Calculated properties

- La4CoAl (P21/m): r2SCAN meta-GGA principal EFG component Vzz at the Co site 7.66 ×10²¹ V/m², ηQ(Co) 0.67, Co NQCC (absolute value) 77.8 MHz, highest Co NQR frequency 15.9 MHz, principal EFG component Vzz at the Al site -0.58 ×10²¹ V/m², ηQ(Al) 0.41
- MgV4O8 (Pm): r2SCAN+U principal EFG component Vzz at the Mg site -2.13 ×10²¹ V/m², ηQ(Mg) 0.54, Mg NQCC (absolute value) 10.3 MHz, highest Mg NQR frequency 2.93 MHz
- K3Y3TiSe8 (R-3m): r2SCAN+rVV10 principal EFG component Vzz at the Ti site -0.144 ×10²¹ V/m², ηQ(Ti) 0.00, Ti NQCC (absolute value) 0.861 MHz, highest Ti NQR frequency 0.185 MHz
- BaZn2F6 (P-31m): r2SCAN meta-GGA principal EFG component Vzz at the Ba site -5.91 ×10²¹ V/m², ηQ(Ba) 0.00, Ba NQCC (absolute value) 33.7 MHz, highest Ba NQR frequency 16.9 MHz, principal EFG component Vzz at the Zn site 0.26 ×10²¹ V/m², ηQ(Zn) 0.00
- SrAgW2O8 (P-1): r2SCAN meta-GGA principal EFG component Vzz at the W site -17.6 ×10²¹ V/m², ηQ(W) 0.81
- Mn2Ni5Ge (Pbam): r2SCAN meta-GGA principal EFG component Vzz at the Mn site -1.74 ×10²¹ V/m², ηQ(Mn) 0.04, Mn NQCC (absolute value) 13.9 MHz, highest Mn NQR frequency 4.17 MHz, principal EFG component Vzz at the Ge site -2.56 ×10²¹ V/m², ηQ(Ge) 0.70
- K2Tl2P2S6 (C2/m): r2SCAN+rVV10 principal EFG component Vzz at the K site 0.46 ×10²¹ V/m², ηQ(K) 0.55, K NQCC (absolute value) 0.673 MHz, highest K NQR frequency 0.353 MHz, principal EFG component Vzz at the Tl site 14.3 ×10²¹ V/m², ηQ(Tl) 0.77
- BaAg2SnSe4 (Ama2): r2SCAN+rVV10 principal EFG component Vzz at the Ag site -6.15 ×10²¹ V/m², ηQ(Ag) 0.83, principal EFG component Vzz at the Ba site 6.32 ×10²¹ V/m², ηQ(Ba) 0.58, Ba NQCC (absolute value) 36.1 MHz, highest Ba NQR frequency 19.0 MHz
- ordered LaAu2Ga1.5Al0.5 (P-4m2): r2SCAN meta-GGA principal EFG component Vzz at the La site 5.08 ×10²¹ V/m², ηQ(La) 0.28, La NQCC (absolute value) 25.3 MHz, highest La NQR frequency 5.38 MHz, principal EFG component Vzz at the Al site -1.24 ×10²¹ V/m², ηQ(Al) 0.00
- Gd3Cu2Ge4 (C2/m): r2SCAN meta-GGA principal EFG component Vzz at the Cu site 3.08 ×10²¹ V/m², ηQ(Cu) 0.57, Cu NQCC (absolute value) 16.4 MHz, highest Cu NQR frequency 8.62 MHz
- MnFePt2 (P4/mmm): r2SCAN meta-GGA principal EFG component Vzz at the Mn site -1.90 ×10²¹ V/m², ηQ(Mn) 0.00, Mn NQCC (absolute value) 15.2 MHz, highest Mn NQR frequency 4.55 MHz, principal EFG component Vzz at the Fe site 6.63 ×10²¹ V/m², ηQ(Fe) 0.00
- RbCeMgBr6 (P-31c): r2SCAN+U principal EFG component Vzz at the Rb site -1.35 ×10²¹ V/m², ηQ(Rb) 0.00, Rb NQCC (absolute value) 4.35 MHz, highest Rb NQR frequency 2.17 MHz, principal EFG component Vzz at the Mg site -0.134 ×10²¹ V/m², ηQ(Mg) 0.00
- Y4Rh2CuGa (P4/mmm): r2SCAN meta-GGA principal EFG component Vzz at the Ga site -1.35 ×10²¹ V/m², ηQ(Ga) 0.00, Ga NQCC (absolute value) 5.57 MHz, highest Ga NQR frequency 2.79 MHz
- Mg6PdIn5 (Cmmm): r2SCAN meta-GGA principal EFG component Vzz at the Pd site 2.21 ×10²¹ V/m², ηQ(Pd) 0.48, Pd NQCC (absolute value) 35.3 MHz, highest Pd NQR frequency 10.2 MHz
- Ba2Rh2Ir3B4 (Fmmm): r2SCAN meta-GGA principal EFG component Vzz at the Ba site 18.5 ×10²¹ V/m², ηQ(Ba) 0.98, Ba NQCC (absolute value) 106 MHz, highest Ba NQR frequency 60.8 MHz, principal EFG component Vzz at the Rh site 6.35 ×10²¹ V/m², ηQ(Rh) 0.94
- MnSn2O2Br2 (C2/m): r2SCAN+U+rVV10 principal EFG component Vzz at the Mn site -7.11 ×10²¹ V/m², ηQ(Mn) 0.18, Mn NQCC (absolute value) 56.7 MHz, highest Mn NQR frequency 16.9 MHz, principal EFG component Vzz at the Sn site -22.8 ×10²¹ V/m², ηQ(Sn) 0.49